Computed values

Formula  Symmetry  Method  Result
LaPtAl2 intermetallic  #63  DFT-PBE  unit cell volume 343.4 Å³; number of formula units Z 4
tetragonal InTe  I4/mcm  DFT (r2SCAN)  unit cell volume (Z = 8) 533.0 Å³; volume per atom 33.31 Å³
BaMgAu2Al2 intermetallic  #164  DFT (LDA)  unit cell volume 132.3 Å³; number of formula units Z 1
Cs7Ca2H11  C2/m  r2SCAN+rVV10  unit cell volume 1040 Å³; number of atoms in the cell 40; volume per atom 26.00 Å³
cubic titanium hydride  -  DFT (r2SCAN)  unit cell volume 85.54 Å³; number of atoms in the cell 12
NbPS6Sr  #149  DFT (LDA)  unit cell volume (9 atoms) 198.8 Å³
technetium iron phosphide Tc2FeP4  #8  DFT (r2SCAN)  unit cell volume 192.1 Å³; number of formula units Z 2
AgSn  Cmmm  PET-OMAD-S (machine-learned potential)  unit cell volume 278.6 Å³; number of atoms in the cell 12; volume per atom 23.21 Å³
ordered Mg0.25Cd0.5Zn0.25S  #160  SevenNet-0 (machine-learned potential)  unit cell volume (hexagonal axes, 24 atoms) 572.2 Å³
AsCuGa2S2  #119  HISS  unit cell volume (12 atoms) 239.2 Å³
CaZn2Al intermetallic  #166  DFT-PBEsol  unit cell volume (hexagonal axes) 243.2 Å³; number of atoms in the cell 12; volume per atom 20.27 Å³
Ge2SiTi3Zn6  #12  PET-MAD-S 1.6 (machine-learned potential)  unit cell volume (Z = 2) 348.0 Å³; volume per atom 14.50 Å³
Br2HLa  #194  MACE-MPA-0+D3(BJ) (machine-learned potential)  unit cell volume 209.9 Å³; number of formula units Z 2
tungsten zirconium sulfide WZrS4  #35  rev-vdW-DF2  unit cell volume 240.7 Å³; number of atoms in the cell 12; volume per atom 20.06 Å³
AgCu2In  F-43m  DFT-PBE  unit cell volume (Z = 4) 256.4 Å³
calcium lead fluoride Ca3PbF8  #65  PET-MAD-S 1.6 (machine-learned potential)  unit cell volume 347.3 Å³; number of atoms in the cell 24